Calculated properties

Crystal & Symmetry & System & Theory & Remark & Result \\
\hline
cubic ZnSi₆₄ & P4̄3m & - & hybrid DFT (HSE06) & - & theoretical band gap including spin-orbit coupling 0.16 eV \\
orthorhombic Nb₂TaMo & Pmmm & using the Nb₂WMo cell parameters & DFT (r2SCAN) & - & lowest optical phonon frequency at Γ (imaginary shown as negative) 158.0 cm⁻¹ \\
orthorhombic Na₂ZnBr₄ & Pnma & - & r²SCAN+rVV10 & - & formation energy relative to the convex hull 0.0 meV atom⁻¹; E_coh 2.87 eV/atom; crystal density 3.56 g cm⁻³ \\
triclinic C₁₃H₁₄OS & P1̄ & - & r²SCAN+rVV10 & - & magnitude of CQ(S) 33.7 MHz; highest-frequency S NQR line 18.1 MHz \\
theta-aluminium oxide & - & vacancy–N defect pair (V_Al–N_O) & hybrid DFT (HSE06) & N_O–v_Al(+4) may not be converged; N_O–v_Al can rearrange into a lower defect & charge-state transition level (4+/3+) referenced to the VBM 0.46 eV; charge-state transition level (4+/3+) under the CBM 6.10 eV \\
tetragonal Cs₂YbCl₄ & I4/mmm & - & r²SCAN+SOC & The undoped crystal's own electrons and holes change the coefficient by 10 μV/K or more up to 10¹⁹ per cm³ at 300 K, up to 10²¹ at 600 K and up to 10²¹ at 900 K, and the second set's often at heavier doping and lower temperature too. Those values, of which some even have their sign reversed, hang on the gap, and on giving electrons and holes the same relaxation time. r2SCAN usually makes a gap too narrow; The holes are so heavy that they may hop rather than move in bands, which the calculation assumes & intrinsic σ/τ at 300 K 0.023 ×10¹⁸ per Ω m s; intrinsic σ/τ at 600 K 1.1 ×10¹⁸ per Ω m s; intrinsic σ/τ at 900 K 4.1 ×10¹⁸ per Ω m s \\
L11 PdAg & R-3m & - & revTPSS & - & D(E) averaged from about 0.2 eV below to about 0.2 eV above EF 0.479 states/eV per atom; average vF 6.558 10⁵ m/s; isotropically averaged Drude plasma energy 6.284 eV; intraband plasma frequency ωp (E ∥ ab) 6.518 eV; unscreened plasma frequency along c 5.786 eV; ρ × λ (directional average) 9.189 10⁻¹⁶ Ω m² \\
monoclinic Nb₂CSTe & Cm & - & rVV10 & - & average volume per atom 18 A^3/atom \\
triclinic Cr₂Mn₂₁C₆ & P1 & - & DFT (r2SCAN) & - & magnetization M 0.1 μ_B/atom \\
hexagonal Li₄Ga₃AlGe₄ & P6₃mc & - & DFT (r2SCAN) & - & formation energy per atom -0.3 eV/atom \\
Sr2FeN2 & P-1 & - & DFT (r2SCAN) & - & hole effective mass at 5° from the b axis 1.7 m_e; hole effective mass at 17° from the a axis 6.2 m_e; hole eff. mass (2° from ab-plane normal) 30 m_e \\
orthorhombic TeS & P2₁2₁2₁ & - & r²SCAN+rVV10 & - & formation energy relative to the convex hull 95 meV atom⁻¹; E_coh 2.70 eV/atom; crystal density 4.11 g cm⁻³; E_form (SOC) 0.097 eV/atom \\
melt-quenched amorphous (ZrO₂)₀.₄₈₄(La₂O₃)₀.₁₈₅(HfO₂)₀.₂₄₂(Nb₂O₅)₀.₀₈₉ & - & - & r²SCAN+rVV10 & a learned potential made the glass & harmonic vibrational heat capacity per unit mass at 100 K 0.158 J g⁻¹ K⁻¹; harmonic vibrational heat capacity per unit mass at 150 K 0.237 J g⁻¹ K⁻¹; harmonic vibrational heat capacity per unit mass at 200 K 0.297 J g⁻¹ K⁻¹; harmonic vibrational heat capacity per unit mass at 250 K 0.340 J g⁻¹ K⁻¹; harmonic vibrational heat capacity per unit mass at 300 K 0.371 J g⁻¹ K⁻¹; harmonic vibrational heat capacity per unit mass at 400 K 0.410 J g⁻¹ K⁻¹ \\
monoclinic Ta₂O₃(TeO₃)₂ & P2₁/c & - & GW (G₀W₀@HSE06) & - & theoretical E_gap 5.6 eV \\
tetragonal NaLi₂BrI₂ & I4/mmm & P = 2 GPa & AM05 & - & lowest optical phonon frequency at Γ (imaginary shown as negative) 48.40 cm⁻¹; average ε∞ 3.869; polarization-averaged long-wavelength refractive index 1.967; ne − no -0.027 \\
orthorhombic K₂PdS₂ & Immm & - & DFT (r2SCAN) & - & Pugh's ratio B/G 1.90; P-wave velocity VP 4.35 km/s; vt 2.42 km/s; average sound velocity 2.70 km/s; Debye temperature (ΘD) 278 K; κph,min 0.61 W/m·K \\
monoclinic K₃Li₂ZnF₈ & C2/m & - & hybrid DFT (HSE06) & - & theoretical smallest valence-to-conduction band separation at the same k-point 2.56 eV \\
Ca3PdAg8 & R3m & - & DFT (r2SCAN) & - & reflectivity for light of wavelength 450 nm 62 %; reflectivity for light of wavelength 550 nm 68 %; reflectivity for light of wavelength 633 nm 74 %; reflectivity for light of wavelength 650 nm 76 % \\
monoclinic Tb₃Si₂S₈I & C2/c & - & r²SCAN shifted to the HSE06 gap & 4f levels left out & energy at which direct absorption first reaches 1 per micrometre 3.59 eV; theoretical optical absorption onset relative to Eg 0.20 eV; energy at which direct absorption first reaches 10 per micrometre 4.05 eV; coefficient of direct absorption for 589 nm light 0.00 per μm; photovoltaic efficiency limit of a 0.5 μm film from direct optical transitions 0.9 % \\
Sr2MgPd2Zn & Ibam & - & DFT (r2SCAN) & - & modulus of rigidity 18.8 GPa; elastic modulus (E) 48.8 GPa; Poisson's ratio (μ) 0.30; crystal density 5.40 g cm⁻³; bulk modulus of elasticity 40.3 GPa; AU 1.2 \\
monoclinic TiMn₃ & Cm & - & DFT (r2SCAN) & - & crystal density 6.25 g cm⁻³; E_coh 3.67 eV/atom; DOS at EF 0.60 per eV per atom \\
trigonal VTaP₂ & P3̄m1 & using the VWP₂ cell parameters & hybrid DFT (HSE06) & without LO-TO splitting & highest phonon wavenumber at q = 0 (without LO–TO splitting) 457 cm⁻¹ \\
tetragonal Sr₃PtN₂S₂ & P4/mmm & - & DFT (r2SCAN) & - & maximum local magnetic moment 0.31 μ_B; saturation magnetization 0.00 T; min(E_non-FM) − EFM -40 meV per magnetic atom \\
rhombohedral Ag₈In₃Au & R3m & - & hybrid DFT (HSE06) & doubtful: the k-mesh, or the interpolation on it, may be too coarse & D(E) averaged from about 0.4 eV below to about 0.4 eV above EF 0.319 states/eV per atom \\